First-principles data

Formula  Space group  Case  observed  Functional  Remark  Result
Co1 Cu2  P-3m1  -  -  mBEEF  -  magnetic moment 0.59 μB/atom
Co2 Cu1 Ga1 Te4  I-42m  -  -  MACE-MPA-0 (machine-learned potential)  not the ground state  c44 26.57 GPa; polycrystalline Poisson's ratio ν (Hill average) 0.311; polycrystalline longitudinal sound velocity 3.365 km s⁻¹; polycrystalline transverse sound velocity 1.762 km s⁻¹; Debye temperature from elastic wave velocities 197.4 K
MgYCo4  F-43m  -  -  GGA-PBEsol  -  DOS near EF (about ±0.2 eV) 1.269 states/eV per atom; near-EF spin polarization -71.86 %; GH 43.92 GPa; Hill-averaged Young's modulus 119.1 GPa; c11 179.7 GPa; c12 117.0 GPa
Mg1 Np3 O12 Tl2  P-1  -  -  r²SCAN+U  -  number of electrons in occupied 5f states per Np atom 3.5; centroid of the occupied Np 5f PDOS (E_VBM = 0) -2.08 eV; number of electrons in occupied 2p states per O atom 4.5; centroid of the occupied O 2p PDOS (E_VBM = 0) -2.52 eV
C1 Mo1 N2 Nb3  Imm2  -  -  HISS  -  DOS near EF (about ±0.2 eV) 0.273 states/eV per atom
Al6 C3 N2  R-3m  hole-type charge carriers  -  r²SCAN + spin-orbit coupling  The undoped crystal's own electrons and holes change the coefficient by 10 μV/K or more up to 10²⁰ per cm³ at 300 K, up to 10²¹ at 600 K and up to 10²¹ at 900 K, and the second set's often at heavier doping and lower temperature too. Those values, of which some even have their sign reversed, hang on the gap, and on giving electrons and holes the same relaxation time. r2SCAN can close a real gap. HSE06 gives these bands a gap of 0.40 eV  Seebeck coefficient α for a doping density of 1e+18/cm³ at 300 K -91 μV K⁻¹; Seebeck coefficient α for a doping density of 1e+19/cm³ at 300 K -87 μV K⁻¹; Seebeck coefficient α for a doping density of 1e+20/cm³ at 300 K -37 μV K⁻¹; Seebeck coefficient α for a doping density of 1e+21/cm³ at 300 K 59 μV K⁻¹
Ti3Al  P63/mmc  +0.5% biaxial strain in the (11-20) plane  unstrained Ti3Al (DO19, P63/mmc): density 4.23 g/cm³; unstrained Ti3Al (α2, D0_19, P63/mmc): a = 5.8 Å  r²SCAN  -  unit-cell edge length a 5.762 Å; c-axis length 4.654 Å; crystal density 4.253 g/cm3; nearest-neighbor distance averaged over all atoms 2.811 Å; minimum first-shell coordination distance d_min of Ti 2.803 Å; largest Ti–ligand distance in the first coordination shell 2.956 Å
Ca1 Sn4 Te5  Immm  Mössbauer hyperfine parameters of 119Sn  -  r²SCAN+rVV10  -  average isomer shift relative to CaSnO3 or SnO2 3.57 mm/s
corundum-type indium oxide(0001) surface  -  -  -  r²SCAN  -  surface formation energy 1.36 J m-2
As1 Cu1 O4  C2/m  Cu_i  -  r²SCAN+rVV10 with HSE06 band edges  further charges may be stable  (2+/3+) triple donor level below the conduction band 2.07 eV
Fe1 Ni1 Ti2  P4/mmm  -  -  r²SCAN  -  R at λ = 450 nm 49 %; R at λ = 550 nm 48 %; R at λ = 633 nm 50 %; R at λ = 650 nm 50 %
TaW2Mo  Imm2  -  -  r²SCAN  -  nearest-neighbour W–Mo distance 2.74 Å; nearest-neighbour spacing d(W–W) 2.74 Å; nearest-neighbour Ta–W distance 2.77 Å
PbSe0.486Po0.514  Fm-3m  random alloy  -  r²SCAN+rVV10  -  formation energy from the elements -0.47 eV per atom
La4CoPdN4  Cmmm  -  -  PBEsol+DMFT  -  maximum dynamically screened moment of a d shell in the paramagnetic state 1.905 Bohr magnetons; max. instantaneous d moment 2.189 Bohr magnetons
Ac2 Al1 Cr1 O6  P4/mmm  -  -  CHGNet 0.3.0 (machine-learned potential)  not the ground state  minimum optical phonon frequency ω_min at the Γ point (imaginary modes negative) -151.1 1/cm
Mg3Ag3Zn2Ga  P-62m  -  -  r²SCAN  -  electric field gradient Vzz at Zn 2.44 ×10²¹ V/m²; Zn quadrupolar asymmetry parameter ηQ 0.00; abs(CQ) for Zn 7.20 MHz; highest zero-field quadrupole resonance frequency of the Zn nuclei 2.16 MHz; electric field gradient Vzz at Ga 2.99 ×10²¹ V/m²; Ga quadrupolar asymmetry parameter ηQ 0.00
C8H20BNaO4  P21212  -  -  r²SCAN+rVV10 and r²SCAN  -  second-order elastic constant C11 10.5 GPa; second-order elastic constant C12 7.6 GPa; second-order elastic constant C13 5.5 GPa; second-order elastic constant C22 14.5 GPa; second-order elastic constant C23 5.7 GPa; second-order elastic constant C33 37.4 GPa
P-31m Ta2N(10-10) on P42/nmc HfO2(001)  -  -  -  r²SCAN+rVV10  this method failed a lab check: work of separation  work of separation 3.26 J m-2
Li1 P1 Sr1  P63/mmc  -  -  r²SCAN  -  wavenumber ν̃ of the most intense IR line 131 1/cm; IIR of the strongest band 499 km/mol; ΣI_IR 1508 km/mol; highest longitudinal-optic (LO) polar mode frequency 447 1/cm
palmierite-type lead orthovanadate  -  -  -  r²SCAN  -  calculated band gap 3.35 eV
cesium auride  Fm-3m  -  CsAu (CsCl type, Pm-3m): optical gap 2.6 eV (298 K)  r²SCAN+rVV10  -  calculated band gap 2.14 eV
Ca2 Ga3 Ru2  C2/m  -  -  r²SCAN  -  formation energy from the elements -0.39 eV per atom
Ni1 Pd1 Sc4  F-43m  -  -  r²SCAN  -  number of interstitial electrons per formula unit 0.46
PbLa3VO8  Cmcm  holes  -  r²SCAN + spin-orbit coupling  -  Seebeck coefficient α for a doping density of 1e+18/cm³ at 900 K 796 μV K⁻¹; Seebeck coefficient α for a doping density of 1e+19/cm³ at 900 K 597 μV K⁻¹; Seebeck coefficient α for a doping density of 1e+20/cm³ at 900 K 399 μV K⁻¹; Seebeck coefficient α for a doping density of 1e+21/cm³ at 900 K 197 μV K⁻¹
Ga2 In1 Sb3  Cc  neutral V_Sb, lattice site 4a (0.37 0.41 0.11), μ_Sb at the Sb-rich limit  -  r²SCAN+rVV10  -  unrelaxed E_form 3.32 eV
silver tellurate  Fddd  -  -  r²SCAN  -  volume 15.4 Å³/atom
F12 Ga3 K1 Rb2  R-3m  -  -  r²SCAN  -  number of electrons in occupied 4p states per Ga atom 0.6; centroid of the occupied Ga 4p PDOS (E_VBM = 0) -2.99 eV; number of electrons in occupied 2p states per F atom 5.7; centroid of the occupied F 2p PDOS (E_VBM = 0) -1.33 eV
O6 Sc2 W1  P321  -  -  r²SCAN  signs depend on the cell's orientation  lattice contribution to the linear electro-optic coefficient r11 0.50 pm/V; lattice contribution to the linear electro-optic coefficient r41 -0.51 pm/V
NaPr2OsO6  P21/c  -  -  r²SCAN  -  Pugh's ratio B/G 2.10; P-wave velocity VP 5.21 km s⁻¹; transverse elastic wave velocity vt 2.81 km s⁻¹; Debye-averaged speed of sound 3.14 km s⁻¹; θ_Debye 395 K; κL,min 1.1 W m⁻¹ K⁻¹
Rh4 Sn3 Y2  Cmce  -  -  r²SCAN  -  formation energy from the elements -0.79 eV per atom
Al1 As2 In4 P3  Imm2  -  -  SOGGA  -  formation energy from the elements -0.19 eV per atom
GdFeO3-type YTiO3  -  -  -  revPBE+D3  -  formation energy from the elements -3.20 eV per atom